Calculated properties

Task: estimate the linear response in r2SCAN result for SrAlSn (space group P6$_{3}$/mmc).
Answer: λ$_{ep}$ 0.21

Q: What does linear response in r2SCAN give for Sr$_{3}$Nb$_{4}$O$_{12}$ (space group Im$\bar{3}$)?
A: The λ$_{ep}$ is 0.21.